First-principles data

1. Ca1 Cs2 O4 Si1 (Pnma): r²SCAN unit-cell volume (Z = 4) 606.7 Å³, volume per atom 18.96 Å³
2. Ga1 Li2 Rh1 (F-43m): GGA-PBE unit-cell volume (Z = 4) 217.6 Å³, volume per atom 13.60 Å³
3. Br2 P1 Sb1 Sr4 (P2/m): r²SCAN+rVV10 unit-cell volume 270.3 Å³, number of formula units Z 1, volume per atom 33.79 Å³
4. Ca2Co3O5 (Cmmm): GGA-PBEsol unit-cell volume (Z = 2) 223.4 Å³
5. Br1 Cl1 Cs1 Hg1 I1 (P21/m): GGA-PBEsol unit-cell volume 420.0 Å³, number of formula units Z 2, volume per atom 42.00 Å³
6. Pb3 S1 Se1 Te1 (C2/m): SevenNet-0 (machine-learned potential) unit-cell volume (Z = 4) 739.2 Å³, volume per atom 30.80 Å³
7. Ca1 Cd1 Se8 Y4 (F-43m): DFT-LDA unit-cell volume 1574 Å³, number of formula units Z 4
8. Co4 Mo1 Ti5 (P4/mmm): r²SCAN unit-cell volume (Z = 1) 134.5 Å³
9. F5 H1 O1 Te1 (P21): r²SCAN+D4 unit-cell volume 202.4 Å³, number of formula units Z 2
10. Ge1 Lu1 Si1 (Cmcm): WC unit-cell volume (12 atoms) 225.2 Å³
11. Cs2 F5 K1 Pb1 (I4mm): r²SCAN unit-cell volume (Z = 2) 405.4 Å³, volume per atom 22.52 Å³
12. Au2SiP2 (Cmcm): r²SCAN unit-cell volume (20 atoms) 393.1 Å³
13. HgTe (F-43m): GGA-PBE unit-cell volume (8 atoms) 293.3 Å³
14. GeSiO4 (P321): DFT-LDA unit-cell volume 188.8 Å³, number of atoms in the cell 12
15. Cu1 Ni2 (P-3m1): MEAM (force field) unit-cell volume 33.59 Å³, number of atoms in the cell 3, volume per atom 11.20 Å³
16. Al1 Cu1 Hg2 Te4 (Pmn21): r²SCAN+rVV10 unit-cell volume (16 atoms) 489.8 Å³, volume per atom 30.61 Å³
17. Ir1 Te8 Ti3 (R-3m): r²SCAN+rVV10 unit-cell volume (hexagonal axes) 990.7 Å³, number of atoms in the cell 36, volume per atom 27.52 Å³
18. S3 Sc5 Se1 Si1 (Cm): GGA-PBEsol unit-cell volume (Z = 2) 362.5 Å³
19. Cu1 Ta1 (Pmmn): r²SCAN unit-cell volume (4 atoms) 60.00 Å³, volume per atom 15.00 Å³
20. Fe2CrMn (Fm-3m): MACE-MPA-0 (machine-learned potential) unit-cell volume (16 atoms) 181.0 Å³
21. AgBiPCl (R3m): PBEsol+D3 unit-cell volume (hexagonal axes) 269.0 Å³, number of formula units Z 3
22. As1 Hg1 O3 (P-31m): r²SCAN unit-cell volume 157.1 Å³, number of atoms in the cell 10
23. Cr4 Ni1 (Fmmm): HSEsol unit-cell volume (Z = 4) 213.5 Å³
24. N2 Se1 Th2 (P-3m1): GGA-PBEsol unit-cell volume 98.52 Å³, number of formula units Z 1